First-principles data

1. Al2ScSiNO (space group R-3m): r²SCAN volume of the conventional unit cell (hexagonal axes) 486.6 Å³, number of formula units Z 6
2. In2BSb3 (space group Imm2): GGA-PBEsol volume of the conventional unit cell (Z = 2) 336.6 Å³
3. C14H24Si2 (space group C2/m): rVV10 (remark: doubtful: two programs disagree under rVV10) volume of the conventional unit cell (Z = 2) 746.5 Å³
4. Bi2Sc4PSe (space group P4/mmm): r²SCAN volume of the conventional unit cell 187.9 Å³, number of formula units Z 1
5. Ga3PAs2 (space group Immm): MACE-MPA-0 (machine-learned potential) volume of the conventional unit cell 218.2 Å³, number of formula units Z 2
6. Cd3PCl3 (space group Pm): r²SCAN volume of the conventional unit cell (Z = 1) 210.9 Å³, volume per atom 30.13 Å³
7. W2NiO7 (space group P-1): r2SCAN+U+rVV10 volume of the conventional unit cell (80 atoms) 896.8 Å³
8. Sr2SnMg2Se5 (space group I4mm): r²SCAN volume of the conventional unit cell 536.8 Å³, number of formula units Z 2
9. SiGe (space group P1): SevenNet-0 (machine-learned potential) (remark: doubtful) volume of the conventional unit cell 164.1 Å³, number of formula units Z 4
10. Ir2CaAs2 (space group P4/nmm): r2SCAN+rVV10 volume of the conventional unit cell (10 atoms) 178.2 Å³
11. K2Zn(CN)4 (space group Fd-3m): r2SCANh volume of the conventional unit cell (88 atoms) 1958 Å³
12. ZrHf2O (space group Cc): r2SCAN+rVV10 volume of the conventional unit cell (16 atoms) 276.3 Å³, volume per atom 17.27 Å³